First-principles data

Tl3PaU3Te8 [R-3m, no. 166] by r²SCAN+rVV10 -> ΔE_hull 28 meV/atom, atomization energy per atom 4.32 eV per atom, crystal density 7.68 g/cm3, ΔHf (incl. SOC) -0.808 eV per atom
C12H22O4Pb [P-1] by r²SCAN+rVV10 -> ΔE_hull 56 meV/atom, atomization energy per atom 4.45 eV per atom, crystal density 2.19 g/cm3, ΔHf (incl. SOC) -0.382 eV per atom
LuYS3 [Cmcm] by r²SCAN -> ΔE_hull 12 meV/atom, atomization energy per atom 5.82 eV per atom, crystal density 5.44 g/cm3
MgZn3W4O16 [P2, no. 3] by r²SCAN -> ΔE_hull 0.0 meV/atom, atomization energy per atom 5.75 eV per atom, crystal density 7.66 g/cm3, ΔHf (incl. SOC) -2.260 eV per atom, E_coh (SOC) 5.68 eV per atom
MgAl6O10 [Cm, no. 8] by r²SCAN -> ΔE_hull 60 meV/atom, atomization energy per atom 6.27 eV per atom, crystal density 3.62 g/cm3
MgMnV2O6 [Cm] by r²SCAN+U -> ΔE_hull 82 meV/atom, crystal density 3.66 g/cm3
Ca2CeZrAs4 [P2/m, no. 10] by r²SCAN -> ΔE_hull 13 meV/atom, atomization energy per atom 4.62 eV per atom, crystal density 5.11 g/cm3
In4HfTe4 [R-3, no. 148] by r²SCAN+rVV10 -> ΔE_hull 77 meV/atom, atomization energy per atom 3.48 eV per atom, crystal density 6.81 g/cm3, ΔHf (incl. SOC) -0.437 eV per atom
C5H4AgF3N2O3S [C2/c, no. 15] by r²SCAN+rVV10 -> ΔE_hull 325 meV/atom, atomization energy per atom 4.55 eV per atom, crystal density 2.57 g/cm3
C15H13NO3 [P-1, no. 2] by r²SCAN+rVV10 -> ΔE_hull 291 meV/atom, atomization energy per atom 5.08 eV per atom, crystal density 1.47 g/cm3
Y3Cu3Sb4 [I-43d, no. 220] by r²SCAN -> ΔE_hull 8 meV/atom, atomization energy per atom 4.25 eV per atom, crystal density 7.16 g/cm3, ΔHf (incl. SOC) -0.830 eV per atom
CsCuIrBr6 [C2, no. 5] by r²SCAN+rVV10 -> ΔE_hull 75 meV/atom, atomization energy per atom 3.09 eV per atom, crystal density 4.80 g/cm3, ΔHf (incl. SOC) -0.717 eV per atom
Sr2LuUO6 [Fm-3m, no. 225] by r²SCAN+U -> ΔE_hull 82 meV/atom, crystal density 7.22 g/cm3
NaLiIn2Cl4 [P1, no. 1] by r²SCAN+rVV10 -> ΔE_hull 63 meV/atom, atomization energy per atom 3.17 eV per atom, crystal density 3.24 g/cm3
ZnCo2O4 [Fd-3m] by r²SCAN+U -> ΔE_hull 0.0 meV/atom, crystal density 6.25 g/cm3
Ra2PaF11 [Ibam, no. 72] by r²SCAN -> ΔE_hull 1 meV/atom, atomization energy per atom 4.84 eV per atom, crystal density 5.25 g/cm3, ΔHf (incl. SOC) -3.493 eV per atom
CdC4N2H4Cl2 [C2/m, no. 12] by r²SCAN+rVV10 -> ΔE_hull 196 meV/atom, atomization energy per atom 4.47 eV per atom, crystal density 2.67 g/cm3
Ce6Si4S17 [P-1, no. 2] by r²SCAN -> ΔE_hull 4 meV/atom, atomization energy per atom 5.16 eV per atom, crystal density 3.86 g/cm3; vs observed: density 3.934 g/cm³ (triclinic, X-ray density)
Cu3NbTe2Se2 [Cmm2] by r²SCAN+rVV10 -> ΔE_hull 2 meV/atom, atomization energy per atom 4.15 eV per atom, crystal density 6.05 g/cm3, ΔHf (incl. SOC) -0.447 eV per atom
C30H16Cl2CuN4O4 [P-1, no. 2] by r²SCAN+rVV10 -> ΔE_hull 259 meV/atom, atomization energy per atom 5.50 eV per atom, crystal density 1.77 g/cm3
TmWO4Br [P-1, no. 2] by r²SCAN (remark: 4f levels left out) -> ΔE_hull 0.0 meV/atom, crystal density 6.79 g/cm3, ΔHf (incl. SOC) -2.744 eV per atom
Li3Fe(CO3)(PO4) [P2_1/m, no. 11] by r²SCAN+U -> ΔE_hull 51 meV/atom, crystal density 2.90 g/cm3
RaLaAlO4 [P2_12_12_1, no. 19] by r²SCAN -> ΔE_hull 0.0 meV/atom, atomization energy per atom 6.26 eV per atom, crystal density 7.03 g/cm3, ΔHf (incl. SOC) -3.350 eV per atom
K2MnHfSe4 [P2/m, no. 10] by r²SCAN+rVV10 -> ΔE_hull 22 meV/atom, atomization energy per atom 4.25 eV per atom, crystal density 5.12 g/cm3, ΔHf (incl. SOC) -1.401 eV per atom
CaLaAgTe3 [P2_1/m, no. 11] by r²SCAN+rVV10 -> ΔE_hull 62 meV/atom, atomization energy per atom 4.26 eV per atom, crystal density 5.78 g/cm3, ΔHf (incl. SOC) -1.394 eV per atom
RbHg3Cl7 [C2/m, no. 12] by r²SCAN+rVV10 -> ΔE_hull 23 meV/atom, atomization energy per atom 2.23 eV per atom, crystal density 5.22 g/cm3, ΔHf (incl. SOC) -1.108 eV per atom
FrRb2Sb [Fm-3m, no. 225] by r²SCAN+rVV10 -> ΔE_hull 0.0 meV/atom, crystal density 4.89 g/cm3, ΔHf (incl. SOC) -0.539 eV per atom
PbCdOF2 [Cmcm, no. 63] by r²SCAN+rVV10 -> ΔE_hull 14 meV/atom, atomization energy per atom 3.88 eV per atom, crystal density 8.05 g/cm3, ΔHf (incl. SOC) -2.004 eV per atom
CsKNbCl6 [P-31c, no. 163] by r²SCAN+rVV10 -> ΔE_hull 92 meV/atom, atomization energy per atom 3.74 eV per atom, crystal density 2.52 g/cm3
EuNpO4 [C2/c, no. 15] by r²SCAN -> ΔE_hull 0.0 meV/atom, atomization energy per atom 6.37 eV per atom, crystal density 9.31 g/cm3, ΔHf (incl. SOC) -3.416 eV per atom
Ba8In8O19 [Cm, no. 8] by r²SCAN -> ΔE_hull 15 meV/atom, atomization energy per atom 4.84 eV per atom, crystal density 6.34 g/cm3
Li3BaFeN3 [R-3, no. 148] by r²SCAN -> ΔE_hull 17 meV/atom, atomization energy per atom 3.81 eV per atom, crystal density 4.11 g/cm3